Computed values

MnIr7 (space group Fm-3m, No. 225) by DFT (r2SCAN) (remark: not the ground state) => volume of the unit cell 451.3 Å³, number of formula units Z 4
Ba3Zn2Ge2 (space group Immm, No. 71) by DFT (LDA) => volume of the unit cell 393.8 Å³, number of atoms in the cell 14, volume per atom 28.13 Å³
Sr6SnGeNF (space group F-43m, No. 216) by DFT-PBEsol => volume of the unit cell 1071 Å³, number of atoms in the cell 40
Cs2AuSb (space group Fm-3m, No. 225) by DFT-PBE => volume of the unit cell (Z = 4) 746.7 Å³, volume per atom 46.67 Å³
La3S4 (space group I-43d) by BEEF-vdW => volume of the unit cell 681.2 Å³, number of atoms in the cell 28
CuPt-ordered Ga0.5Al0.5As by PET-OMat-S (machine-learned potential) => volume of the unit cell (hexagonal axes) 284.1 Å³, number of atoms in the cell 12
Ti3P-type Nb3Si (space group P42/n, No. 86) by CHGNet 0.3.0 (machine-learned potential) => volume of the unit cell 551.6 Å³, number of atoms in the cell 32
CH3N3O2Se (space group P-1) by DFT (LDA) => volume of the unit cell (Z = 2) 215.4 Å³
TlAlF4 (space group P4/mmm) by r2SCAN+rVV10 => volume of the unit cell (6 atoms) 82.44 Å³
Mg2Hg3S5 (space group R-3m, No. 166) by DFT-PBEsol => volume of the unit cell (hexagonal axes) 577.5 Å³, number of formula units Z 3, volume per atom 19.25 Å³
Hf2TiSe6 (space group C2/m) by HSE06+D3(BJ) => volume of the unit cell (18 atoms) 420.8 Å³, volume per atom 23.38 Å³
HgZn4Te5 (space group R3m, No. 160) by DFT (r2SCAN) => volume of the unit cell (hexagonal axes) 896.2 Å³, number of formula units Z 3
MgNi3O6 (space group C2/m, No. 12) by DFT (r2SCAN) => volume of the unit cell 202.4 Å³, number of atoms in the cell 20
ordered Hf0.5Zr0.5O2 (space group P-4m2, No. 115) by r2SCANh => volume of the unit cell (6 atoms) 66.72 Å³
Bi2VAsO8 (space group I-4) by PET-OMat-S (machine-learned potential) => volume of the unit cell (Z = 2) 314.8 Å³
LaMnAlO4 (space group P1, No. 1) by r2SCAN+U => volume of the unit cell 699.3 Å³, number of formula units Z 9
kesterite-type CZGS by PET-OMat-S (machine-learned potential) => volume of the unit cell (Z = 2) 304.7 Å³
Mg5SnS4Te2 (space group P3m1, No. 156) by DFT-PBEsol => volume of the unit cell (12 atoms) 329.7 Å³
CaNb2O6 (calcium metaniobate) (space group C2/m, No. 12) by r2SCAN+U => volume of the unit cell (Z = 2) 248.0 Å³
Tl2PtCl6 (thallium chloroplatinate) (space group Fm-3m, No. 225) by HSEsol => volume of the unit cell 921.2 Å³, number of formula units Z 4
B4N3P (space group Pmm2, No. 25) by DFT (LDA) => volume of the unit cell 82.29 Å³, number of atoms in the cell 8, volume per atom 10.29 Å³
half-Heusler TiPtSn by vdW-DF-cx => volume of the unit cell 234.0 Å³, number of formula units Z 4
MgCdZnSe3 (space group P1, No. 1) by DFT-PBEsol => volume of the unit cell 305.0 Å³, number of formula units Z 2
GaGeP (space group P3m1, No. 156) by hybrid DFT (HSE06) => volume of the unit cell (Z = 2) 127.7 Å³